RePt8Pb (P4/m) by PBE → unit cell volume (10 atoms) 163.2 Å³, volume per atom 16.32 Å³
Ca$_4$SnTe$_5$ (No. 87) by r²SCAN+rVV10 → unit cell volume 642.0 Å³, number of formula units Z 2, volume per atom 32.10 Å³
alpha-Ga$_4$GeO$_8$ by SevenNet-l3i5 (machine-learned potential) → unit cell volume (26 atoms) 294.5 Å³
AgCaMgN (No. 216) by PBE → unit cell volume (16 atoms) 283.0 Å³
Hf$_2$Ir$_6$Sc$_3$Zr (No. 12) by PET-MAD-S 1.6 (machine-learned potential) → unit cell volume (Z = 2) 412.3 Å³
Ti$_2$O$_3$(OH)$_2$·2H$_2$O (No. 12) by r²SCAN+rVV10 → unit cell volume 252.0 Å³, number of formula units Z 2
Ag$_2$CuIn (No. 12) by r²SCAN → unit cell volume 135.1 Å³, number of formula units Z 2
Ba$_3$O$_8$SrZr$_2$ (No. 38) by rigid-ion Morse (force field) → unit cell volume 469.2 Å³, number of formula units Z 2
BaMnNbP$_2$ (No. 119) by SevenNet-0 (machine-learned potential) → unit cell volume (Z = 2) 205.8 Å³
GeMg$_2$O$_4$ (No. 122) by PBEsol → unit cell volume (Z = 4) 338.2 Å³, volume per atom 12.08 Å³
Na2SnO3 (C2/c) by r²SCAN → unit cell volume (Z = 8) 576.5 Å³
O$_6$Sb$_2$Sn (No. 146) by LDA → unit cell volume (hexagonal axes) 393.7 Å³, number of atoms in the cell 27, volume per atom 14.58 Å³